Computed values

tetragonal ordered La2Zn0.5Cd0.5As4 (No. 121), +0.5% uniaxial deformation along [100] by r²SCAN -> c-axis length 21.39 Å, mass per unit volume 6.389 g/cc, avg. NN distance r_NN 2.779 Å, minimum distance from La to its nearest neighbors 3.030 Å, largest La–ligand distance in the first coordination shell 3.470 Å, average lateral strain -0.134 %